Simulation summary

CaFeRuB2 (I-4m2); DFT (r2SCAN); field gradient Vzz (Ca): -3.80 ×10²¹ V/m²; field gradient's asymmetry (Ca): 0.00; quadrupole coupling size (Ca): 3.75 MHz; highest NQR line (Ca): 0.803 MHz; field gradient Vzz (Fe): 7.94 ×10²¹ V/m²; field gradient's asymmetry (Fe): 0.00
BiZrS2 (R-3m); DFT (r2SCAN); field gradient Vzz (Bi): 69.5 ×10²¹ V/m²; field gradient's asymmetry (Bi): 0.00; quadrupole coupling size (Bi): 709 MHz; highest NQR line (Bi): 118 MHz; field gradient Vzz (Zr): -4.27 ×10²¹ V/m²; field gradient's asymmetry (Zr): 0.00
YMg2Si2 (I4/mmm); DFT (r2SCAN); field gradient Vzz (Si): 2.24 ×10²¹ V/m²; field gradient's asymmetry (Si): 0.00
NiPd3Ga2 (Ibam); DFT (r2SCAN); field gradient Vzz (Ni): 1.98 ×10²¹ V/m²; field gradient's asymmetry (Ni): 0.70; quadrupole coupling size (Ni): 7.75 MHz; highest NQR line (Ni): 4.18 MHz; field gradient Vzz (Ga): -4.39 ×10²¹ V/m²; field gradient's asymmetry (Ga): 0.17